## Pd$_{2}$BrCl$_{3}$ [P1, #1]
r²SCAN+rVV10 results
conventional cell volume: 143.9 Å³
number of formula units Z: 1

## zinc-blende BAs
HSEsol results
conventional cell volume: 107.0 Å³
number of formula units Z: 4

## Dy$_{2}$RePt$_{3}$Si$_{4}$ [P$\bar{4}$m2, #115]
r2SCAN results
conventional cell volume (10 atoms): 171.8 Å³

## Nb$_{2}$CrN$_{3}$ [P$\bar{6}$m2, #187]
PET-OMat-S (machine-learned potential) results
conventional cell volume (12 atoms): 123.1 Å³

## Ba2GaNbO6 [Pmm2]
PBE results
conventional cell volume: 136.5 Å³
number of atoms in the cell: 10
volume per atom: 13.65 Å³

## Pb5Ga2Cl12 [C2/m]
r²SCAN+rVV10 results
conventional cell volume (38 atoms): 1061 Å³

## LiGaS2 [Amm2]
r2SCAN results
conventional cell volume: 153.4 Å³
number of formula units Z: 2
volume per atom: 19.17 Å³

## MnFe$_{2}$Ni$_{9}$ [P$\bar{3}$m1, #164]
MEAM (force field) results
conventional cell volume: 135.1 Å³
number of atoms in the cell: 12

## spinel MgRh$_{2}$O$_{4}$
r2SCAN results
conventional cell volume: 625.5 Å³
number of formula units Z: 8

## HfTi$_{2}$Ni$_{2}$Si$_{3}$ [Pm, #6]
LAK results
conventional cell volume: 119.2 Å³
number of formula units Z: 1

## Ti3Co3SiGe2 [P-6]
PET-OMat-S (machine-learned potential) results
conventional cell volume (Z = 1): 121.7 Å³

## BaY3Pt4 [Pmn21]
r2SCAN results
conventional cell volume: 381.1 Å³
number of formula units Z: 2

## wurtzite ZnSe [P63mc]
RPBE results
conventional cell volume (Z = 2): 98.39 Å³
volume per atom: 24.60 Å³

## RuCuGa2 [P4/mmm]
r2SCAN results
conventional cell volume (Z = 1): 53.56 Å³
volume per atom: 13.39 Å³

## CuBiBr4 [Cmmm]
r2SCAN results
conventional cell volume: 359.9 Å³
number of formula units Z: 2
volume per atom: 29.99 Å³

## Rb2BiMoO4(PO4) [Ibca]
r2SCAN results
conventional cell volume (Z = 8): 1820 Å³